Computed values

[the study of adsorption in HSE06 (starting from r²SCAN's structures)] Au17Ba2 [R-3m], (10-11) surface plane (remark: on one of two sides that nearly tie): adsorption energy of H by HSE06 = -0.005 eV, adsorption energy of CO by HSE06 = -0.33 eV, adsorption energy of H less that of CO by HSE06 = 0.33 eV